Computed values

MACE-MPA-0 (machine-learned potential) predicts that rock-salt CdS [Fm-3m] has a cell volume of 166.9 Å³ and a number of atoms in the cell of 8. PET-OMAD-S (machine-learned potential) predicts that C₃HfN₆Sr [R3] has a volume of the unit cell (hexagonal axes, 33 atoms) of 525.7 Å³. PET-OMat-S (machine-learned potential) gives ordered Sn₀.₃₇₅Ge₀.₆₂₅ [P4̄3m] a cell volume V of 227.8 Å³, a number of atoms in the cell of 8 and a volume per atom of 28.48 Å³. r2SCAN gives Ca4P2BrI [R-3m] a conventional cell volume (hexagonal axes) of 684.4 Å³ and a number of formula units Z of 3.